{"compound": "Ca1 In1 Rh4", "space_group": "F-43m", "method": "r2SCAN", "distance to the convex hull [meV/atom]": 85, "cohesive energy (E_coh) [eV atom⁻¹]": 4.68, "density of states at the Fermi level [per eV per atom]": 0.72, "bare electronic specific heat coefficient γ [mJ/(mol K²)]": 10.26, "crystal density [g/cm3]": 9.28}